Formula & Symmetry & Functional & Result \\
\hline
CoCr2SeS3 & Imm2 & r2SCAN meta-GGA & computed smallest valence-to-conduction band separation at the same k-point 0.70 eV \\
C13H21NO2 & P-1 & HSE06 hybrid DFT & computed smallest valence-to-conduction band separation at the same k-point 5.51 eV; computed band gap with SOC 5.51 eV \\